Calculated properties

r2SCAN+rVV10 predicts that Li2Mg2InGa3Al2Te8 (P21) has a net moment per formula unit of 0.00 μB.

r2SCAN+rVV10 predicts that Co₂RuO₆ (R3̄) (remark: the magnetic order is undecided) has a net moment per formula unit of 0.00 μB.

r2SCAN gives W₂N (P6₃/mmc) a net moment per formula unit of 0.00 μB.

r2SCAN gives V₆FeIr (Pm3̄) a net moment per formula unit of 0.00 μB.

r2SCAN+rVV10 gives CdBe₂Te₃ (P4₂/mnm) a net moment per formula unit of 0.00 μB.

B3LYP gives CdCr₂Se₄ spinel a net moment per formula unit of 6.00 μB.

r2SCAN predicts that Ni2Pd5 (I4/mmm) has a net moment per formula unit of 3.2 μB.

r2SCANh gives Mg₆HfV₂O₁₀ (P2₁/m) a net moment per formula unit of 0.00 μB.

r2SCAN+U predicts that SrCa3Mn8O16 (Pmn21) has a net moment per formula unit of 0.00 μB.

r2SCAN predicts that Li15Au17 (Fm-3m) has a net moment per formula unit of 0.00 μB.

r2SCAN+rVV10 predicts that HgCd₂Br₆ (P3̄1m) has a net moment per formula unit of 0.00 μB.

r2SCAN+rVV10 predicts that Cs2Ca6Au2PbSb3 (P4mm) has a net moment per formula unit of 0.00 μB.

r2SCAN+D4 gives Al2SbAs (I-42d) a net moment per formula unit of 0.00 μB.

PBE gives NaIrPtB₂ (Fdd2) a net moment per formula unit of 0.00 μB.

AM05+SOC gives 1T-CrSe₂ a net moment per formula unit of 2.21 μB.

r2SCAN+U gives RhTi₇Si₈O₂₈ (C2) (remark: the magnetic order is undecided) a net moment per formula unit of 1.00 μB.